Calculated properties

YRh2B2 (space group Fddd) by r²SCAN => average interband contribution to Im(ε) in the 800–2500 nm range 21
Sn4Ag2La3 (space group No. 12) by r²SCAN => average interband contribution to Im(ε) in the 800–2500 nm range 23
ordered Ag3In0.5Ga0.5 (space group No. 123) by r²SCAN => average interband contribution to Im(ε) in the 800–2500 nm range 25
AuSrBaGeSi2 (space group No. 69) by r²SCAN => average interband contribution to Im(ε) in the 800–2500 nm range 16
Al4AgYGe2 (space group No. 166) by r²SCAN => average interband contribution to Im(ε) in the 800–2500 nm range 15
Ir2Sc (space group No. 194) by r²SCAN => average interband contribution to Im(ε) in the 800–2500 nm range 60
Sr2MgZn3Sn4 (space group P-4m2) by r²SCAN => average interband contribution to Im(ε) in the 800–2500 nm range 13
SnY5Se4 (space group No. 87) by r2SCAN+rVV10 => average interband contribution to Im(ε) in the 800–2500 nm range 6.5